Computed values

BaB2SnO6 [R-3] by HSE → theoretical smallest direct gap 5.998 eV
ZnIn4As4S [#160], constrained to the ZnIn4P4S lattice by HSE → theoretical smallest direct gap 0.827 eV
Mg2ZnO3 [#129], +3% uniaxial deformation along [100] by ωB97X → theoretical smallest direct gap 9.864 eV
NaGeSb [#186], under biaxial strain of +2% in the (0001) plane, other dimensions fixed by r²SCAN (remark: doubtful: the gap is so narrow that the bands may be crossed or inverted) → theoretical smallest direct gap 0.356 eV
gallium selenide (GaSe), 2D slab, parallel-stacked bilayer with Se directly above non-interfacial Se by DFT-LDA → theoretical smallest direct gap 1.401 eV
InAl2Se3 [#12], constrained to the InAl2Te3 lattice by r2SCAN+D3(BJ) → theoretical smallest direct gap 1.522 eV
strontium oxide (SrO) [#194], (10-11) surface, 11.9-Å-thick slab by HSE → theoretical smallest direct gap 3.098 eV [observed: bulk SrO (NaCl type, Fm-3m): smallest direct gap = 5.79 eV (single crystal, 2 K, direct gap at X point)]
ScAg2GaS4 [#82] by r2SCAN+D3(BJ)-ATM → theoretical smallest direct gap 2.416 eV
Rb2TiCl6 [P-3m1] by evGW0@r2SCAN → theoretical smallest direct gap 5.434 eV
NaSr2Ca2B3N6 [#69] by GGA-PBEsol → theoretical smallest direct gap 2.840 eV
zinc silicon nitride (ZnSiN2) [#122], +1.2% (001) biaxial strain by DD-RSH-CAM → theoretical smallest direct gap 5.456 eV
CdTiSi2O7 [#5], constrained to the CdZrSi2O7 lattice by GW (G0W0 from HSE06) → theoretical smallest direct gap 5.192 eV, median energy of the optical transitions 10.82 eV